crystal  symmetry  case  functional  remark  result
BeIn2Se4  I-4  -  r²SCAN+rVV10  -  energy above the convex hull 1 meV atom⁻¹; cohesive energy per atom 3.60 eV atom⁻¹; calculated density 5.25 g cm⁻³
MgAu5  C2/m  -  r2SCAN meta-GGA  -  interband imaginary permittivity ε″ at 0.5 eV 51; interband imaginary permittivity ε″ at 0.75 eV 45; interband imaginary permittivity ε″ at 1 eV 27; interband imaginary permittivity ε″ at 1.25 eV 17; interband imaginary permittivity ε″ at 1.5 eV 11; interband imaginary permittivity ε″ at 2 eV 5.0
KMgAuSe2  P2/c  -  DD-RSH-CAM  -  calculated minimum vertical band gap 4.008 eV
RbBaMnS4  P21/m  -  r²SCAN + SOC  -  μ₀M_spin 0.12 T
AlSiP  P3m1  -  HSE06 + SOC  -  undoped electrical conductivity over relaxation time along the a axis at 900 K 0.00056 ×10¹⁸ per Ω m s; undoped conductivity σ along lattice vector c divided by scattering time τ at 900 K 0.00037 ×10¹⁸ per Ω m s
C8H8O14P2Sn4  P21/c  -  r²SCAN+rVV10  -  energy separation between the two highest valence bands 0.00 eV
RuAl12  Im-3  -  r2SCAN meta-GGA  -  intraband plasma frequency 5.27 eV; root-mean-square Fermi velocity 8.29 ×10⁵ m/s; ρλ 16.2 ×10⁻¹⁶ Ω m²
tantalum oxide nitride (TaON)  I41md  -  r2SCAN meta-GGA  -  K0 221 GPa
Sr2Mg3Si4  C2/m  -  r2SCAN meta-GGA  -  average Bader volume per Sr atom 20.1 Å³; average Bader volume per Mg atom 7.3 Å³; average Bader volume per Si atom 35.6 Å³
SrAm2Ti2O7  I4/mmm  -  r²SCAN+U  -  mean net atomic charge of Sr from Bader analysis 1.62 e; mean net atomic charge of Am from Bader analysis 1.68 e; mean net atomic charge of Ti from Bader analysis 2.28 e; mean net atomic charge of O from Bader analysis -1.36 e
HfTiRu2  Fm-3m  spin-orbit: if heavy  Ziman's formula (on r²SCAN's electron-phonon coupling, with PBEsol's spin-orbit correction)  -  relative increase in electron-phonon resistivity with temperature at 300 K in r²SCAN (spin-orbit correction included, if any) 0.380 % per K
baddeleyite (zirconium(IV) oxide)  -  Mg at the Zr position adjacent to Ca at the Zr position (MgZr–CaZr)  r2SCAN meta-GGA  the host may rearrange around Ca_Zr–Mg_Zr(-2)  binding energy Eb (> 0 is attractive) for (Ca_Zr-Mg_Zr)′′ formed from Ca_Zr′′ + Mg_Zr× 0.72 eV
AlB2P3  P3m1  under an applied pressure of 8 GPa  HSE06 hybrid DFT  -  calculated minimum vertical band gap 2.066 eV
Rb3CuF5  P4/mbm  -  r²SCAN+U  -  E_form -2.59 eV atom⁻¹
Rb2SrAs2O7  C2/c  -  r2SCAN meta-GGA  -  energy above the convex hull 0.0 meV atom⁻¹; cohesive energy per atom 4.46 eV atom⁻¹; calculated density 4.09 g cm⁻³
BaCu2O4  I41/a  -  r²SCAN + SOC  The undoped crystal's own electrons and holes change the coefficient by 10 μV/K or more up to 10¹⁸ per cm³ at 600 K and up to 10²⁰ at 900 K, and the second set's often at heavier doping and lower temperature too. Those values hang on the gap, and on giving electrons and holes the same relaxation time. r2SCAN usually makes a gap too narrow. HSE06 gives these bands a gap of 2.22 eV; The holes are so heavy that they may hop rather than move in bands, which the calculation assumes  intrinsic σ/τ at 600 K 0.0014 ×10¹⁸ per Ω m s; intrinsic σ/τ at 900 K 0.049 ×10¹⁸ per Ω m s
orthorhombic MnCoGe  -  -  r2SCAN meta-GGA  -  mean net atomic charge of Mn from Bader analysis 0.75 e; mean net atomic charge of Co from Bader analysis -0.36 e; mean net atomic charge of Ge from Bader analysis -0.39 e
Re2SeS3  Imm2  -  r2SCAN meta-GGA  -  lattice thermal conductivity along the most conductive direction at 300 K (dispersion-corrected r2SCAN) 23.9 W/m·K
C4H6FKN2O6S  P-1  -  r²SCAN + SOC  -  spin-orbit-induced spin splitting in the valence band 0.00 meV; valence-band linear Rashba/Dresselhaus spin-splitting coefficient 0.00 eV Å; spin-orbit-induced spin splitting in the conduction band 0.00 meV; SOC-induced spin-splitting parameter α (conduction band) 0.00 eV Å
Sr3Fe2OsO9  P-3m1  -  r²SCAN+U  -  highest spin moment in any atom-centred sphere 3.84 μ_B
ScRu3Al2  Cmmm  -  r2SCAN meta-GGA  -  imaginary permittivity ε″ at 633 nm 11
CaAcPH2  Cmcm  -  HSE06 hybrid DFT  -  calculated VBM–CBM gap 1.29 eV
Fm-3m BaF2(111) on Fm-3m HfN(100)  -  -  r²SCAN+rVV10  this method missed its lab check  static dielectric constant ε⊥ of the film perpendicular to its plane 7.42
Sr2Au2PAs  P-6m2  -  r2SCAN meta-GGA  -  calculated VBM–CBM gap 0.00 eV
Ti2InC MAX phase  -  -  r²SCAN + SOC  The undoped crystal's own electrons and holes change the coefficient by 10 μV/K or more up to 10²¹ per cm³ at 300 K, up to 10²¹ at 600 K and up to 10²¹ at 900 K, and the second set's often at heavier doping and lower temperature too. Those values hang on the overlap, and on giving electrons and holes the same relaxation time. r2SCAN can close a real gap. HSE06 gives these bands no gap  intrinsic Seebeck coefficient at 300 K with DOS scattering 4 μV K⁻¹; intrinsic Seebeck coefficient at 600 K with DOS scattering 7 μV K⁻¹; intrinsic Seebeck coefficient at 900 K with DOS scattering 10 μV K⁻¹
CuAl2Si2O7F2  Pnma  neutral F vacancy defect (VF), F-rich growth conditions  r2SCAN meta-GGA  -  unrelaxed formation energy E_f 6.41 eV
La4B6O15  C2/c  -  r2SCAN meta-GGA  -  hole effective mass along the b axis 3.2 m0; effective hole mass parallel to a 11 m0
Sr2Zn2Ga3  C2/m  -  r2SCAN meta-GGA  -  hyperbolic bandwidth 0.00 eV; mean interband ε″ (800–2500 nm) 28
Ba3Mg2Au4  C2/m  -  r2SCAN meta-GGA  -  real part ε1 of the complex permittivity for 633 nm light -9.1; imaginary permittivity ε″ at 633 nm 12
Al2Si4O10(O2)  P-1  -  r²SCAN+rVV10  -  area-normalized exfoliation energy 15.7 meV Å⁻²; exfoliation energy per unit area without the van der Waals term 3.79 meV Å⁻²
Sc3ZnO  C2/m  -  r2SCAN meta-GGA  -  electric field gradient Vzz at O 3.56 ×10²¹ V/m²; electric field gradient asymmetry η at the oxygen nucleus 0.23; magnitude of the O quadrupole coupling constant 2.21 MHz; highest nuclear quadrupole resonance frequency of oxygen 0.655 MHz
Y6CuSb2  P-62m  -  r²SCAN+rVV10  -  calculated Eg (with SOC) 0.00 eV